We ran HSE06 on TiAu4 (I4/m) and found that its conventional cell volume is 168.8 Å³ and its number of formula units Z is 2.